First-principles data

CaTiFe4P4 (space group Amm2) by r²SCAN+rVV10 -> unit cell volume 278.4 Å³, number of formula units Z 2
Nd2CuRhO6 (space group P21/c) by r2SCAN meta-GGA -> unit cell volume 238.4 Å³, number of atoms in the cell 20
Na2MnCl4 (space group Pbam) by GGA-PBE -> unit cell volume 325.0 Å³, number of formula units Z 2
SiGe3S8 (space group P1) by HSE06+D3(BJ) -> unit cell volume (12 atoms) 274.4 Å³
MgBiSbF8 (space group Cm) by DFT-LDA -> unit cell volume (22 atoms) 299.6 Å³
GaB3N2P2 (space group R3m) by rev-vdW-DF2 -> unit cell volume (hexagonal axes, Z = 3) 248.0 Å³, volume per atom 10.33 Å³
Na3FeB4O9 (space group P21/m) by r²SCAN+U -> unit cell volume (Z = 2) 367.5 Å³, volume per atom 10.81 Å³
NaTl3Br4 (space group Cmmm) by LAK -> unit cell volume (Z = 2) 578.6 Å³
Sc4LaZn (space group Pmma) by PET-OMAD-S (machine-learned potential) -> unit cell volume 296.9 Å³, number of formula units Z 2
CuAu-ordered InGaSb2 (space group P-4m2) by GGA-PBE -> unit cell volume 132.8 Å³, number of formula units Z 1, volume per atom 33.20 Å³
HfZr2S (space group P42/n) by r2SCAN meta-GGA -> unit cell volume (Z = 8) 609.6 Å³, volume per atom 19.05 Å³
HfZr3Ni2Ge2Si2 (space group Cm) by r2SCAN meta-GGA -> unit cell volume 324.7 Å³, number of atoms in the cell 20
TiV6Mo5 (space group Cmmm) by r2SCAN meta-GGA -> unit cell volume (24 atoms) 345.3 Å³, volume per atom 14.39 Å³
Ba(N3)2 (space group C2/m) by HSE06 hybrid DFT -> unit cell volume 253.7 Å³, number of atoms in the cell 14, volume per atom 18.12 Å³
CsAg2TlSe2 (space group P-3m1) by DFT-LDA -> unit cell volume 159.0 Å³, number of formula units Z 1
Hg2Mg2Zn2SSe5 (space group Cm) by PET-OMAD-S (machine-learned potential) -> unit cell volume 601.4 Å³, number of formula units Z 2
Al (space group R-3m) by r2SCAN meta-GGA -> unit cell volume (hexagonal axes, 36 atoms) 840.2 Å³
Li3TmNi8 (space group R3m) by r2SCAN meta-GGA -> unit cell volume (hexagonal axes) 452.5 Å³, number of atoms in the cell 36, volume per atom 12.57 Å³
SmMn2Si2 (space group I4/mmm) by MACE-MPA-0 (machine-learned potential) -> unit cell volume (Z = 2) 163.0 Å³
C6H8O2 (space group C2/c) by r²SCAN+D3(BJ) (remark: doubtful: two programs disagree under rVV10) -> unit cell volume (Z = 8) 1120 Å³
YSc2N (space group R-3m) by r2SCAN meta-GGA -> unit cell volume (hexagonal axes, 12 atoms) 237.0 Å³
CsHf16Si16Sb9Te7 (space group Cm) by r²SCAN+rVV10 -> unit cell volume (Z = 2) 2315 Å³
Mg2AgF5 (space group Cmcm) by r2SCAN meta-GGA -> unit cell volume (32 atoms) 395.5 Å³
Pd5C3Bi (space group Amm2) by r2SCAN meta-GGA -> unit cell volume (18 atoms) 250.0 Å³, volume per atom 13.89 Å³
KLiSb2O6 (space group R3) by HSE06+D3 -> unit cell volume (hexagonal axes, 30 atoms) 341.1 Å³
SbB3N2P2 (space group P3m1) by GGA-PBEsol -> unit cell volume (8 atoms) 88.98 Å³, volume per atom 11.12 Å³
Mg4LaCePtCu (space group Amm2) by DFT-LDA -> unit cell volume (16 atoms) 342.0 Å³
MoNbAl6 (space group Cmmm) by r²SCAN-L -> unit cell volume 243.6 Å³, number of formula units Z 2
VFeCo2 (space group P4/mmm) by r2SCAN meta-GGA -> unit cell volume 45.04 Å³, number of formula units Z 1, volume per atom 11.26 Å³
MnSSe (space group P2/m) by rev-vdW-DF2 -> unit cell volume (Z = 2) 110.9 Å³, volume per atom 18.49 Å³
LiIrTe2 (space group R-3m) by GGA-PBEsol -> unit cell volume (hexagonal axes, Z = 3) 271.0 Å³
Y2CoAgO6 (space group R-3) by PET-OMat-S (machine-learned potential) -> unit cell volume (hexagonal axes) 363.4 Å³, number of atoms in the cell 30